First-principles data

tetragonal Fe3Pd2 (P4/mmm, no. 123) / DFT (r2SCAN) / electronic density of states at the Fermi level N(EF) 0.63 per eV per atom
tetragonal HfMoGa6 (P4/mmm, no. 123) / DFT (r2SCAN) / average Hf Bader charge 1.26 e / average Mo Bader charge 0.11 e / average Ga Bader charge -0.23 e
triclinic C4H4O2N2 (P-1, no. 2) / r2SCAN+rVV10 / enthalpy of formation -0.32 eV/atom
BaLaAgSe3 (Pnma) / r2SCAN+rVV10 / enthalpy of formation -1.84 eV/atom